compound, space group, system, method, remark, result
BiHfMg, P4/nmm, -, HISS, -, minimum optical phonon frequency ω_min at the Γ point (imaginary modes negative) 71.10 cm⁻¹
Ni2Nb5B5(131) slab, Cmcm, no spin, r2SCAN, -, surface formation energy 3.19 J/m2
W3TaCN3, P3m1, -, PBEsol, -, minimum optical phonon frequency ω_min at the Γ point (imaginary modes negative) 38.59 cm⁻¹
Sc3CoIn, P63/mmc, "(10-10) surface, 11.8 Å film", PBEsol+DMFT, -, highest long-lived on-site d-electron moment in the paramagnetic (PM) phase 0.000 Bohr magnetons; largest instantaneous d-electron local moment 1.377 Bohr magnetons; quasiparticle mass enhancement 1.026
SnAg2NaF8, P2/m, -, r2SCAN+rVV10, -, hull distance 51 meV/atom; E_coh per atom 3.68 eV per atom; theoretical density 4.82 g/cm3; E_form (SOC) -2.177 eV per atom
Ga2Pt4MnMg, C2/m, -, r2SCAN, -, gallium 4p occupation number per atom 2.5; EF-referenced center of mass of the occupied Ga 4p partial DOS -4.53 eV
BiLaOSe2, P4/nmm, -, HSE06, -, theoretical band gap 1.02 eV
1T-TiS2, -, -, r2SCAN+rVV10, -, combined compliance S11 + S12 (0 K) 5.69 1/TPa; S13 at 0 K -1.53 1/TPa; S33 at 0 K 27.3 1/TPa
In2Pd6Ca3, Im-3m, -, r2SCAN, -, Bader partial charge averaged over Ca sites 1.33 e; Bader partial charge averaged over Pd sites -0.71 e; Bader partial charge averaged over In sites 0.12 e
Rh6RuNi5, Cmmm, 99Ru Mössbauer parameters, r2SCAN, -, Ru isomer shift δ (vs. Ru metal) -0.04 mm/s; electric quadrupole interaction parameter eQV_zz for ruthenium -0.05 mm/s; EFG Vzz (Ru) -0.61 ×10²¹ V/m²; (Vxx − Vyy)/Vzz at the Ru site 0.78
MoZr, Imma, -, r2SCAN, -, C44 74.0 GPa; C55 66.7 GPa; C66 15.2 GPa
BaB2C2, P4/mbm, -, r2SCAN, -, EFG Vzz (Ba) -19.4 ×10²¹ V/m²; (Vxx − Vyy)/Vzz at the Ba site 0.00; abs(CQ) for Ba 110 MHz; max. NQR freq. (Ba) 55.2 MHz; EFG Vzz (B) 2.69 ×10²¹ V/m²; (Vxx − Vyy)/Vzz at the B site 0.13
Sr2PtTeO6, C2/m, -, r2SCAN, -, "minimum optical phonon frequency ω_min at the Γ point (imaginary modes negative) 108.8 cm⁻¹; κl,avg (300 K) 8.638 W/(m K); mean κ_lat of the monoisotopic crystal at T = 300 K 8.673 W/(m K)"
Ti4AuC2, Cmcm, -, r2SCAN, -, NN Ti–C separation 2.11 Å; NN Ti–Au separation 2.60 Å
ZnPt2Sc2, Immm, -, r2SCAN, -, N(EF) 0.68 per eV per atom
FePd6Au2, C2/m, -, r2SCAN, -, Js 0.43 T; spin polarisation at the Fermi level -51 %
TiRu2Si, -, "(110) film, about 15 Å thick", r2SCAN, -, work function 4.32 eV
SnGa2CaN4, I-42m, -, r2SCAN, -, shear modulus μ 56 GPa; modulus of elasticity in tension 148 GPa
BaTeSe3, P2_1/m, -, r2SCAN+rVV10, -, barium 5p occupation number per atom 6.0; occupied Ba 5p band centre relative to the VBM -12.56 eV; tellurium 5s occupation number per atom 1.8; occupied Te 5s band centre relative to the VBM -12.05 eV; tellurium 5p occupation number per atom 3.4; selenium 4p occupation number per atom 4.8
InSiTe3, R-3, "temperature: 600, bands: hse06, carriers: electrons, doping: 19", perturbation theory (r2SCAN), -, electronic contribution to the dielectric constant as entered in AMSET 10.8
AlLu in contact with amorphous Al2O3, -, -, r2SCAN, a learned potential made the glass, separated-electrode WF 3.065 eV; work per unit area to separate the interface without relaxation 2.749 J/m2
V6InSe8, P-1, -, r2SCAN, -, EFG Vzz (In) 1.80 ×10²¹ V/m²; (Vxx − Vyy)/Vzz at the In site 0.50; abs(CQ) for In 33.6 MHz; max. NQR freq. (In) 5.49 MHz
ordered LiIn0.5Ga0.5O2, I-4, at 3 GPa, LDA, -, average volume per atom 11.2 Å3/atom
V4Ag2SrO12, P4/nbm, at 300 K, r2SCAN, -, lattice component of thermal conductivity (κl) 1.4 W/(m K); κ_lat without phonon-isotope scattering 1.4 W/(m K); κph with boundary scattering for 100 nm grains 1.3 W/(m K); phonon thermal diffusivity Dph 0.65 mm²/s; isochoric heat capacity Cv 2.15 MJ/(m³ K); heat-capacity-weighted anharmonic linewidth-to-frequency ratio in percent 3.9